First-principles data

Nd3Pd5Sn5 in C2/m, No. 12 by r2SCAN meta-GGA (remark: 4f levels left out) → energy above hull 11 meV/atom, states at Fermi level 0.39 per eV per atom, unenhanced Sommerfeld coefficient 12.1 mJ/(mol K²), density 9.13 g/cm³, formation energy with spin-orbit coupling -0.831 eV/atom
BaPtGe2 in Cmcm, No. 63 by r2SCAN meta-GGA → energy above hull 39 meV/atom, cohesive energy 4.64 eV/atom, states at Fermi level 0.52 per eV per atom, unenhanced Sommerfeld coefficient 4.92 mJ/(mol K²), density 8.48 g/cm³, formation energy with spin-orbit coupling -0.756 eV/atom